Crystal	Space group	Theory	Result
TiW8	I4/mmm	r2SCAN	conventional cell volume (18 atoms) 284.9 Å³; volume per atom 15.83 Å³
cubic NaH	Fm-3m	PET-MAD (a learned potential that was trained on r²SCAN), at its own relaxed structure and not DFT's	conventional cell volume (Z = 4) 109.5 Å³